[BSE on r²SCAN] nitrosyl fluoride in P212121: oxygen K-edge XANES linear dichroic signal = 7.04 Mb, BSE core-exciton binding energy of the first O K-edge peak = 8.8 eV
[BSE on r²SCAN] orthorhombic cadmium metastannate: oxygen K-edge XANES linear dichroic signal = 0.57 Mb, BSE core-exciton binding energy of the first O K-edge peak = -2.9 eV